Simulation summary

With PET-MAD-S 1.6 (machine-learned potential), we obtain for CdLi2S2Se2Si [C2, no. 5] an energy of formation of -1.06 eV/atom. With r2SCAN+rVV10, we obtain for Se2TaTe4Ti2 [P3m1, no. 156] an energy of formation of -0.73 eV/atom.